* Bi2 Ca1 Mg2 (P6_3/mmc): r²SCAN+rVV10 static k value 17.6
* Al2 Ga1 N4 Y1 (P3m1), uniaxial [0001] strain of -3%, laterally clamped: PBE static k value 11.1